Calculated properties

r2SCAN predicts that a triclinic Hf₁₃S₂₄(100) slab (space group P1̄, No. 2) (3 S termination above 3 Hf, 3 S, 3 S and 3 Hf) has a work function Φ of 4.73 eV.
r2SCAN predicts that Mg3HgO4 (space group C2/m) has a wavenumber of the lowest-lying optical phonon at the Brillouin zone centre (negative if imaginary) of 87.21 1/cm, an average lattice thermal conductivity at 300 K of 3.912 W/(m K) and an orientation-averaged phonon thermal conductivity at 300 K for isotopically pure material of 3.943 W/(m K).
PET-OMat-S (machine-learned potential) gives Ru4Co2NiAl7 (space group C2/m) an average volume per atom of 12.8 Å³/atom.
MACE-MPA-0 (machine-learned potential) predicts that LuNiSi (space group I41md) has an arithmetic mean of the Voigt and Reuss shear moduli of 36.29 GPa, a Young's modulus (Voigt–Reuss–Hill average) of 97.98 GPa, a C11 of 130.8 GPa, a C12 of 85.65 GPa, a C13 of 98.10 GPa and a C33 of 169.5 GPa.
PBEsol predicts that CuAu-ordered GaAlAs₂ (space group P4̄m2, No. 115) has a wavenumber of the lowest-lying optical phonon at the Brillouin zone centre (negative if imaginary) of 80.96 1/cm, an average lattice thermal conductivity at 300 K of 35.25 W/(m K), a basal-plane (⊥ c) lattice thermal conductivity at T = 300 K of 37.61 W/(m K) and an orientation-averaged phonon thermal conductivity at 300 K for isotopically pure material of 35.70 W/(m K). In experiments on Al0.5Ga0.5As (alloy, F-43m), the thermal conductivity is 11 W/(m K) (alloy).
r2SCAN predicts that tetragonal PtZnIn₄ (space group P4/mmm, No. 123) has an occupation n_5d per Pt atom of 9.0, a centroid of the occupied Pt 5d PDOS (EF = 0) of -3.59 eV, an occupation n_3d per Zn atom of 9.9, a centroid of the occupied Zn 3d PDOS (EF = 0) of -7.85 eV, an occupation n_5s per In atom of 1.2 and a centroid of the occupied In 5s PDOS (EF = 0) of -5.68 eV.
r2SCAN predicts that rhombohedral Na₃Sc₃HfO₈ (space group R3̄m, No. 166) has an average volume per atom of 12.7 Å³/atom.
r2SCAN gives tetragonal Mn₃PdGa₈ (space group P4/mmm, No. 123) a modulus of rigidity (G) of 49 GPa and a tensile modulus of 124 GPa.
r2SCAN predicts that rhombohedral Ba₂CuZn (space group R3m, No. 160) has a wavenumber of the lowest-lying optical phonon at the Brillouin zone centre (negative if imaginary) of 34.76 1/cm.
r²SCAN+rVV10 predicts that tetragonal KAlSiS₄ (space group I4̄, No. 82) has an average volume per atom of 25.5 Å³/atom.
HSE06 gives the point defect B_Si in amorphous Hf₁₆.₆₇Si₁₆.₆₇O₆₆.₆₇ (averaged over sites) (remark: this method missed its lab check; a learned potential made the glass) a vertical charge transition level above the VBM, charge 0 to -1 of 3.44 eV and an energy separation from the vertical 0 → -1 level up to the conduction band edge of 2.51 eV.
r²SCAN+U gives rhombohedral Pu₂BrF₄ (space group R3̄m, No. 166) a shortest Pu–F bond length of 2.41 Å and a shortest Br–F bond length of 3.28 Å.
r2SCAN gives orthorhombic V₆SnGe (space group Amm2, No. 38) a shortest V–V distance of 2.49 Å, a shortest V–Ge bond length of 2.62 Å and a shortest V–Sn bond length of 2.65 Å.
PBE+D3 predicts that ZrNiSn half-Heusler has a C33 of 254 GPa, a C44 of 71.7 GPa and a C66 of 71.7 GPa.
r²SCAN+rVV10 gives trigonal Ce₃IBr₇ (space group P3m1, No. 156) a distance to the convex hull of 104 meV per atom, a crystal binding energy relative to isolated atoms of 4.24 eV per atom, a density ρ of 4.19 g/cm3 and an E_form (SOC) of -1.975 eV per atom.
r2SCAN predicts that monoclinic MgZn₃Ga (space group P2₁/m, No. 11) has a volume-normalized absorption cross section of a small nanosphere in water (400–700 nm) of 6.3 μm²/μm³ and a volume-normalized absorption cross section of a small nanosphere in water (700–1350 nm) of 2.3 μm²/μm³.
PBEsol predicts that Ta5VCo10 (space group Immm) (-1.5% biaxial strain in the (001) plane) has a longest V–neighbour distance in the first coordination sphere of 2.555 Å and a strain perpendicular to the (001) plane of 1.639 %.
r²SCAN's bands fitted to HSE06's (with spin-orbit coupling) gives 1T-SnSe2 (space group P-3m1) (temperature: 300, bands: hse06, doping: 19) a band gap (+) or band overlap (−) of the band structure used, in HSE06 with SOC of 1.07 eV.
r2SCAN predicts that tetragonal LiScTl₂ (space group P4/mmm, No. 123) has an unscreened Drude ħω_p of 5.46 eV, a minimum principal-axis bare plasma energy ħω_p,min of 4.98 eV, a lowest plasmon energy of 11.21 eV, a LSPR quality factor −ε′/ε″ (λ = 633 nm) of 0.29, a solar absorptance of an opaque sample of 37 % and a luminous transmittance of a 10 nm thick film of 20 %.
r2SCAN predicts that CrFeCo2 (space group Ama2) has a largest site-resolved magnetic moment of 2.88 μB, a magnetization of 0.55 T and an absolute spin polarisation at the Fermi level of 50 %.
r2SCAN gives rhombohedral Li₆AmO₆ (space group R3̄m, No. 166) a principal component of the electric field gradient at the lithium site of 0.145 ×10²¹ V/m², a lithium electric field gradient (EFG) asymmetry parameter of 0.29, an absolute value of the nuclear quadrupole coupling constant of lithium of 0.141 MHz, a highest nuclear quadrupole resonance frequency of lithium of 0.071 MHz, a principal component of the electric field gradient at the oxygen site of 5.36 ×10²¹ V/m² and an oxygen electric field gradient (EFG) asymmetry parameter of 0.32.
PBEsol predicts that Ba3Lu4O9 (space group R-3) has a directional harmonic mean hole mass ⟨1/mh*⟩⁻¹ of 1.376 mₑ, an arithmetic mean of the Voigt and Reuss shear moduli of 56.91 GPa, a Young's modulus (Voigt–Reuss–Hill average) of 147.4 GPa, a C11 of 207.8 GPa and a C12 of 87.99 GPa.
r²SCAN with HSE06 band edges predicts that the point defect O_N in rhombohedral Na₄CdU₃N₈ (space group R3̄m, No. 166) (Wyckoff position 18h (0.15, 0.85, 0.1)) (remark: further charges may be stable) has a number of unpaired electrons per defect of charge +1 of 0.00 and a number of unpaired electrons per defect of charge 0 of 1.
r2SCAN gives orthorhombic LaPd₂Zn₁₀ (space group Fmmm, No. 69) a Bader partial charge averaged over La sites of 1.45 e, a Bader partial charge averaged over Pd sites of -0.67 e and a Bader partial charge averaged over Zn sites of -0.01 e.